DFT results

At the PBEsol level, gamma-Ge3N4 (Fd-3m, no. 227) shows a unit cell volume of 557.4 Å³ and a number of atoms in the cell of 56.

At the OFR2 level, trigonal PdIr2Si2 (P-3m1, no. 164) shows a volume of the conventional unit cell (Z = 1) of 71.96 Å³.

According to r2SCAN+rVV10, orthorhombic GeNb3C3Sn (Pmm2, no. 25) has a unit cell volume of 134.3 Å³ and a number of atoms in the cell of 8.

According to SevenNet-l3i5 (machine-learned potential), Co3PdSi4 (R3) has a unit cell volume (hexagonal axes) of 281.9 Å³ and a number of atoms in the cell of 24.

At the PBE+U level, triclinic KTl2VF6 (P-1, no. 2) shows a cell volume of 185.8 Å³ and a number of atoms in the cell of 10.

At the r2SCAN level, trigonal NbTi3CN3 (P3m1, no. 156) shows a volume of the conventional unit cell of 82.25 Å³ and a number of formula units Z of 1.

According to r2SCAN-L, tetragonal ZrCoAl5 (P4/mmm, no. 123) has a volume of the conventional unit cell (7 atoms) of 110.9 Å³.

At the rVV10 level, triclinic C10H12N2O4 (P-1, no. 2) shows a unit-cell volume (Z = 1) of 241.5 Å³.